Task: estimate the PBEsol on HSE06 bands+SOC result for AlBP2 (space group R3m) (remark: doubtful).
Answer: average hole mobility perpendicular to the stress at 300 K 365.1 cm²/Vs